1. ZnSc₂Hf (space group P4/mmm): hybrid DFT (HSE06) cell volume (4 atoms) 85.27 Å³, volume per atom 21.32 Å³
2. GaAl₅Sb₆ (space group Pm): PET-OMAD-S (machine-learned potential) cell volume (Z = 1) 348.4 Å³
3. cubic Rb3Bi (space group Fm-3m): SevenNet-0 (machine-learned potential) cell volume 753.1 Å³, number of formula units Z 4
4. Nb31WGe15B (space group Cm): DFT (r2SCAN) cell volume 1620 Å³, number of formula units Z 2
5. CsCdVO₄ (space group P2₁): DFT (r2SCAN) cell volume (Z = 4) 547.1 Å³
6. rock salt PbTe: DFT-PBEsol cell volume 267.5 Å³, number of formula units Z 4
7. Co₄Ga₃Pb (space group P4/mmm): DFT-PBEsol cell volume 103.0 Å³, number of atoms in the cell 8
8. Mg3PtO2(BO3)2 (space group C2/m): DFT (r2SCAN) cell volume (28 atoms) 273.3 Å³, volume per atom 9.760 Å³
9. V₁₁Ru (space group Immm): DFT (r2SCAN) cell volume 316.8 Å³, number of atoms in the cell 24, volume per atom 13.20 Å³
10. α-SnSe (space group Pnma): rev-vdW-DF2 cell volume (Z = 4) 219.0 Å³
11. RbK2UF6 (space group R3): r2SCAN+U cell volume (hexagonal axes) 644.4 Å³, number of atoms in the cell 30
12. SrTiNi₂Sb₂ (space group R3m): vdW-DF-cx cell volume (hexagonal axes) 377.6 Å³, number of formula units Z 3